Sr8Zn4Ta3SbO20F4 (P1) by r²SCAN+rVV10 -> crystallographic density Dx 6.60 g/cm^3, decomposition energy (negative if stable) 18 meV atom⁻¹, cohesion energy 5.76 eV atom⁻¹
CsBa3(CN2)(N3)F4 (No. 67) by r²SCAN+rVV10 -> crystallographic density Dx 4.43 g/cm^3, decomposition energy (negative if stable) 17 meV atom⁻¹, cohesion energy 5.20 eV atom⁻¹
KCuS (No. 62) by r²SCAN+rVV10 -> crystallographic density Dx 2.61 g/cm^3, decomposition energy (negative if stable) 24 meV atom⁻¹, cohesion energy 3.54 eV atom⁻¹
ReCo7Pd24 (No. 221) by DFT (r2SCAN) -> crystallographic density Dx 11.42 g/cm^3, decomposition energy (negative if stable) 39 meV atom⁻¹, cohesion energy 4.33 eV atom⁻¹, Fermi-level density of states 0.77 per eV per atom
MnRhP (No. 62) by DFT (r2SCAN) -> crystallographic density Dx 7.80 g/cm^3, cohesion energy 4.77 eV atom⁻¹, Fermi-level density of states 0.378 per eV per atom
Ca2BiVO6 (Cmc21) by DFT (r2SCAN) -> crystallographic density Dx 4.93 g/cm^3, decomposition energy (negative if stable) -41 meV atom⁻¹, cohesion energy 5.50 eV atom⁻¹
Li2Ni2(SO4)3 (No. 9) by r²SCAN+U -> crystallographic density Dx 3.27 g/cm^3
amorphous hafnium zirconium oxynitride (Zr/(Hf+Zr) = 0.47, N/(N+O) = 0.13) by r²SCAN+rVV10 (remark: a learned potential made the glass) -> dens. 7.732 g/cm^3, modulus of elasticity in tension 141.263 GPa, mean number of nearest neighbours around a cation 6.330, average bond length 2.125 Å, ΔE_form -3.401 eV atom⁻¹
Y2MoN4 (No. 139) by DFT (r2SCAN) -> crystallographic density Dx 6.03 g/cm^3, decomposition energy (negative if stable) 176 meV atom⁻¹, cohesion energy 5.90 eV atom⁻¹, Fermi-level density of states 0.12 per eV per atom
Fe0.72B0.2Co0.08 amorphous alloy by DFT (r2SCAN) (remark: a learned potential made the glass) -> mass density ρm 7.46 g/cm^3
Cs2K3NaH4Br2 (Amm2) by DFT (r2SCAN) -> crystallographic density Dx 2.420 g/cm^3, average nearest-neighbor distance 2.767 Å, lattice constant a 6.968 Å, unit-cell parameter b 6.965 Å, cell length c 16.11 Å, average nearest-neighbor distance at the 2-coordinate Br site 3.197 Å
Y2Rh3Sn5 (No. 36) by r²SCAN+rVV10 -> crystallographic density Dx 8.64 g/cm^3, decomposition energy (negative if stable) -17 meV atom⁻¹, cohesion energy 5.14 eV atom⁻¹, Fermi-level density of states 0.39 per eV per atom
AgZnIn (No. 129) by DFT (r2SCAN) (remark: elastically unstable) -> crystallographic density Dx 8.32 g/cm^3
Cs3RuO4 (I4/mmm) by DFT (r2SCAN) -> crystallographic density Dx 5.116 g/cm^3, average nearest-neighbor distance 2.315 Å, lattice constant a 6.838 Å, cell length c 7.826 Å, average nearest-neighbor distance at the 4-coordinate Ru site 1.839 Å
ordered Hf0.5Ti0.5O2 (No. 5) by DFT (r2SCAN) -> crystallographic density Dx 6.31 g/cm^3, decomposition energy (negative if stable) 37 meV atom⁻¹, cohesion energy 7.26 eV atom⁻¹ [experiment: Hf0.5Ti0.5O2 (Pbcn): density 7.21 g/cm³]
Cu3O2(BO3) (No. 14) by r²SCAN+U+rVV10 -> crystallographic density Dx 5.32 g/cm^3, decomposition energy (negative if stable) 49 meV atom⁻¹
Zn2HgO3 (No. 166) by DFT (r2SCAN) -> crystallographic density Dx 8.733 g/cm^3, average nearest-neighbor distance 2.054 Å, lattice constant a 3.132 Å, cell length c 25.47 Å, average nearest-neighbor distance at the 6-coordinate Zn site 2.132 Å
CuPtCo2O4 (No. 13), 2/2 SL by DFT (r2SCAN) -> crystallographic density Dx 9.089 g/cm^3, average nearest-neighbor distance 1.906 Å, lattice constant a 6.073 Å, unit-cell parameter b 5.635 Å, cell length c 4.881 Å, interaxial angle β in the conventional cell 105.5 deg
silver bromide (No. 113) by DFT (r2SCAN) -> crystallographic density Dx 6.20 g/cm^3, decomposition energy (negative if stable) 21 meV atom⁻¹, cohesion energy 2.54 eV atom⁻¹ [experiment: AgBr (Fm-3m): density 6.47 g/cm³ (single crystal, 293 K); AgBr (NaCl type, Fm-3m): cohesive energy 118.7 kcal/mol]
Y4B (No. 11) by DFT (r2SCAN) -> crystallographic density Dx 4.40 g/cm^3, decomposition energy (negative if stable) 24 meV atom⁻¹, cohesion energy 4.70 eV atom⁻¹, Fermi-level density of states 0.77 per eV per atom
Ti5Te4 (No. 87), spin-restricted by r²SCAN+rVV10 -> crystallographic density Dx 6.49 g/cm^3, cohesion energy 4.63 eV atom⁻¹, Fermi-level density of states 0.677 per eV per atom
ZnGaON (No. 160) by DFT (r2SCAN) -> crystallographic density Dx 5.93 g/cm^3, decomposition energy (negative if stable) 8 meV atom⁻¹, cohesion energy 4.13 eV atom⁻¹
Ga7WSi8O28 (No. 1) by DFT (r2SCAN) -> crystallographic density Dx 4.62 g/cm^3, decomposition energy (negative if stable) 94 meV atom⁻¹, cohesion energy 5.78 eV atom⁻¹
Ni9N (I4/mmm) by DFT (r2SCAN) -> crystallographic density Dx 8.78 g/cm^3, decomposition energy (negative if stable) 119 meV atom⁻¹, cohesion energy 4.55 eV atom⁻¹, Fermi-level density of states 0.97 per eV per atom